At the DFT (r2SCAN) level, Pt10Au3Zn3 (space group Pmma) shows a calculated band gap of 0.00 eV.
According to r²SCAN+rVV10, monoclinic calcium gold antimonide (CaAu₂Sb₂) (space group P2₁/m) has an optical reflectivity R at 450 nm of 53 %, an optical reflectivity R at 550 nm of 52 %, an optical reflectivity R at 633 nm of 53 % and an optical reflectivity R at 650 nm of 53 %.
At the DFT (r2SCAN) level, tetragonal Cu₂MgGeSe₄ (space group I-42m) shows an E_form of -0.58 eV/atom.
According to SevenNet-l3i5 (machine-learned potential), a neutral Al-on-Sn antisite in Pt5AlSn (space group P4/mmm) (28-atom cell, from the pure elements) has a defect formation energy of -1.20 eV.
According to HSE12, orthorhombic GeSiC (space group Imm2) (uniaxial [100] strain of +3%) has a volume per atom of 14.4 A^3/atom.
At the DFT (r2SCAN) level, monoclinic Y₅O₄(SeO₃)₂Br₃ (space group C2/m) shows a selenium electric field gradient (V_zz) of -36.0 ×10²¹ V/m² and an asymmetry parameter of the electric field gradient at Se of 0.11.
According to hybrid DFT (HSE06), a Hf substitutional on Zr next to a Si substitutional on Zr in baddeleyite (ZrO₂) has a total magnetic moment in charge state +1 of 1 μB, a total magnetic moment in charge state 0 of 0 μB and a total magnetic moment in charge state -1 of 1 μB.
At the r²SCAN+rVV10 with HSE06 band edges level, Fm-3m PbS(100) on Fm-3m NaI(100) shows an E_v(PbS) - E_v(NaI) of 2.01 eV.
At the DFT (r2SCAN) level, tetragonal Y-Ru-Ir compound Y₄RuIr₃ (space group P4/mmm) shows a λ at the reflectance dip of 460 nm and a dip reflectivity R_dip of 34 %.
According to SevenNet-0+D3(BJ) (machine-learned potential), a sheet of SnHgSe2 (space group R3m) (2 layers) has a cleavage energy E_cl of 0.41 J/m².
According to DFT-PBEsol, tetragonal Ni-Mn-Ga compound Ni₂MnGa (space group I4/mmm) has a unit-cell parameter a of 3.733 Å, a lattice parameter c of 6.663 Å, a density ρ of 8.656 g/cm^3, a mean distance to the closest neighbouring atom of 2.502 Å, a min. Mn–1NN distance of 2.502 Å and a largest Mn–ligand distance in the first coordination shell of 2.640 Å. When it is measured, a = 3.852, c = 6.58 Å (non-modulated tetragonal martensite). When Ni2MnGa (Fm-3m) is measured, the density is 8.13 g/cm³ (single crystal).
At the r²SCAN+U level, CaMnO3 (space group Cmcm) shows a calcium electric field gradient (V_zz) of 2.54 ×10²¹ V/m², an asymmetry parameter of the electric field gradient at Ca of 0.70, a magnitude of e²qQ/h at the Ca site of 2.51 MHz, a Ca NQR frequency ν_NQR (highest line) of 0.509 MHz, a manganese electric field gradient (V_zz) of 3.39 ×10²¹ V/m² and an asymmetry parameter of the electric field gradient at Mn of 0.83.
According to PET-OMAD-S (machine-learned potential), orthorhombic silver tin indium telluride (AgSn₂InTe₄) (space group Imma) (Imma atomic arrangement with 62% mixed pairs) has an E_form of -0.21 eV/atom.
According to r²SCAN with HSE06 band edges, CrSi₃ deposited on Al₂O₃ (remark: a learned potential made the glass; doubtful) has a φ_Bp of 4.14 eV.
According to DFT (r2SCAN), orthorhombic barium iridium oxide (Ba₂IrO₃) (space group Immm) has a density of states at the Fermi level with spin-orbit coupling of 0.34 per eV per atom.
At the r²SCAN+SOC level, electrons as charge carriers in orthorhombic yttrium aluminum nitride (YAl₂N₃) (space group Cmc2₁) shows a peak thermoelectric power factor per relaxation time at 300 K of 3.8 ×10¹⁰ W/(m K² s), a peak thermoelectric power factor per relaxation time at 600 K of 11 ×10¹⁰ W/(m K² s) and a peak thermoelectric power factor per relaxation time at 900 K of 20 ×10¹⁰ W/(m K² s).
At the DFT (r2SCAN) level, monoclinic Zr₈C₃N₄ (space group C2/m) shows a magnetic moment per atom of 0.00 Bohr magnetons per atom.
At the DFT (r2SCAN) level, orthorhombic Y-Sn compound YSn₃ (space group Amm2) shows a C_abs/V of a small sphere in water (400–700 nm) of 12 μm²/μm³ and a C_abs/V of a small sphere in water (700–1350 nm) of 2.9 μm²/μm³.
According to r²SCAN+U, monoclinic calcium hafnium vanadium oxide (Ca₂HfVO₆) (space group P2₁/c) has an effective density of states for holes at T = 300 K of 4e+20 cm⁻³, a valence-band separation E_v1 − E_v2 within the VBM spin channel of 0.00 eV and a separation of the valence-band edges of the two spin channels of 1.59 eV.
According to DFT-PBEsol, tetragonal ordered Ge₀.₅Si₀.₅O₂ (space group P-42₁m) (biaxial ε_∥ = +0.8%, (100) plane) has a volume per atom of 8.7 A^3/atom.
At the r²SCAN+rVV10 with HSE06 band edges level, a Ta substitutional on Th in beta-ThCl₄ shows a zero-phonon line for hole capture in charge state 0 of 2.66 eV, a relaxation energy for hole capture in charge state 0 of 0.75 eV, an average phonon energy for hole capture in charge state 0 of 28 meV, a classical barrier height E_b for nonradiative h⁺ capture at q = 0 of 1.21 eV, a PL band maximum ħω_max for radiative capture of a VBM hole in charge state 0 of 1.91 eV and a luminescence band width at 300 K for capture of a hole by the defect with charge 0 of 0.49 eV.
At the WC level, tetragonal Pt-Cu-Al compound PtCuAl₃ (space group I4mm) (remark: doubtful: it includes the strain energy of another functional's geometry) shows an E_form of -0.46 eV/atom.
At the DFT (r2SCAN) level, tetragonal Ca-Au-Al compound CaAuAl₃ (space group I4mm) shows a λ at the reflectance dip of 420 nm and a dip reflectivity R_dip of 56 %.
At the DFT (r2SCAN) level, amorphous TaSiN (atomic ratio Ta:Si:N = 36:14:50) (remark: a learned potential made the glass; not converged) shows an absolute thermoelectric power at 300 K of -10.3 μV/K.